Computed values

## PuTc2Ge2C in P4/mmm
DFT (r2SCAN) results
abs(CQ) for Ge: 23.6 MHz
highest NQR transition frequency for Ge: 3.93 MHz
Vzz(C): 2.60 ×10²¹ V/m²
C-site field-gradient asymmetry parameter: 0.00

## LaScMgSn2 in I-4m2
DFT (r2SCAN) results
abs(CQ) for Sc: 7.91 MHz
highest NQR transition frequency for Sc: 1.69 MHz
Vzz(Mg): 0.55 ×10²¹ V/m²
Mg-site field-gradient asymmetry parameter: 0.00
abs(CQ) for Mg: 2.67 MHz
highest NQR transition frequency for Mg: 0.800 MHz

## BaSr7MnFe7O24 in R3m
r²SCAN+U results
abs(CQ) for Mn: 1.22 MHz
highest NQR transition frequency for Mn: 0.366 MHz

## BiB2O4(OH) in P31
DFT (r2SCAN) results
abs(CQ) for H: 0.252 MHz
highest NQR transition frequency for H: 0.195 MHz

## C15H12ClN5O in P21
r²SCAN+rVV10 results
abs(CQ) for Cl: 68.7 MHz
highest NQR transition frequency for Cl: 34.5 MHz

## YCBr in C2/m
r²SCAN+rVV10 results
abs(CQ) for Br: 26.3 MHz
highest NQR transition frequency for Br: 13.2 MHz

## MgIrGa in I212121
DFT (r2SCAN) results
abs(CQ) for Ga: 46.8 MHz
highest NQR transition frequency for Ga: 25.8 MHz

## KCrO2 in P63/mmc
r²SCAN+U results
abs(CQ) for Cr: 4.73 MHz
highest NQR transition frequency for Cr: 2.37 MHz
Vzz(O): -2.32 ×10²¹ V/m²
O-site field-gradient asymmetry parameter: 0.05
abs(CQ) for O: 1.43 MHz
highest NQR transition frequency for O: 0.430 MHz

## Ca2Ni3RuSi4 in P-4m2
DFT (r2SCAN) results
abs(CQ) for Ru: 31.1 MHz
highest NQR transition frequency for Ru: 9.32 MHz

## RbKNa2Li12Si4O16 in I4/m
DFT (r2SCAN) results
abs(CQ) for K: 3.79 MHz
highest NQR transition frequency for K: 1.89 MHz
Vzz(Na): -0.35 ×10²¹ V/m²
Na-site field-gradient asymmetry parameter: 0.00
abs(CQ) for Na: 0.892 MHz
highest NQR transition frequency for Na: 0.446 MHz

## Y5Ni2Cu in I4/mcm
DFT (r2SCAN) results
abs(CQ) for Cu: 1.12 MHz
highest NQR transition frequency for Cu: 0.559 MHz

## EuAl2Ge in Pnma
DFT (r2SCAN) results
abs(CQ) for Ge: 12.4 MHz
highest NQR transition frequency for Ge: 2.03 MHz

## SrTi(AsO4)2 in P-3
DFT (r2SCAN) results
abs(CQ) for Ti: 8.93 MHz
highest NQR transition frequency for Ti: 1.91 MHz
Vzz(As): -7.78 ×10²¹ V/m²
As-site field-gradient asymmetry parameter: 0.00
abs(CQ) for As: 58.5 MHz
highest NQR transition frequency for As: 29.2 MHz

## Sc4Pt7Ga6 in Im-3m
DFT (r2SCAN) results
abs(CQ) for Ga: 7.74 MHz
highest NQR transition frequency for Ga: 3.87 MHz

## Sc2ZrRh5Si2 in P4/mbm
DFT (r2SCAN) results
abs(CQ) for Zr: 5.41 MHz
highest NQR transition frequency for Zr: 1.62 MHz
Vzz(Si): -1.68 ×10²¹ V/m²
Si-site field-gradient asymmetry parameter: 0.14

## LaCuSi in P-6m2
DFT (r2SCAN) results
abs(CQ) for Cu: 52.3 MHz
highest NQR transition frequency for Cu: 26.1 MHz
Vzz(Si): -0.19 ×10²¹ V/m²
Si-site field-gradient asymmetry parameter: 0.00